Simulation summary

Im-3m Fe(110) on C2/c Ta2O5(100) by r²SCAN+rVV10 with HSE06 band edges (remark: this method failed a lab check: a barrier's change between two metals on one substrate) => Schottky barrier Φn 0.95 eV, Schottky barrier Φp 3.73 eV
Ga1 K3 Te3 [P21/c, #14] by r²SCAN+rVV10 => theoretical electronic band gap 1.8 eV
cubic LaAlO3 (110) covered by Hf (0001) by r²SCAN+rVV10 (remark: this method failed a lab check: work of separation) => work of separation (WoS) 2.31 J/m^2
LiAlB14 [Imma] by HSE06 + SOC => intrinsic Seebeck coefficient at 900 K -463 μV K⁻¹
Ba4 O12 Pb1 Ti3 [Im-3m, #229] by DFT-r2SCAN => EFG Vzz (Ba) 5.50 ×10²¹ V/m², EFG asymmetry parameter η at the Ba site 0.00, modulus of the barium nuclear quadrupole coupling e²Qq/h 31.4 MHz, highest-frequency Ba NQR line 15.7 MHz, EFG Vzz (Pb) 0.00 ×10²¹ V/m², EFG Vzz (Ti) -2.79 ×10²¹ V/m²
strontium thiocyanate [C2/c, #15], N interstitial (N_i) by DFT-HSE06 => (0/+) CTL above the VBM 1.42 eV, (0/+) CTL below the CBM 3.59 eV
B1 Bi3 Ti5 [P63/mcm, #193] by DFT-r2SCAN => number of electrons in occupied 6p states per Bi atom 3.6, band center ε_6p − EF of occupied Bi states -4.03 eV
C20H12N2O4Pb [P-1, #2] by r²SCAN+rVV10 => B/G ratio 2.89, longitudinal sound velocity vL 3.04 km/s, shear-wave speed cs 1.48 km/s, average sound speed v_avg 1.66 km/s, T_Debye 225 K, theoretical minimum κL 0.69 W/(m K)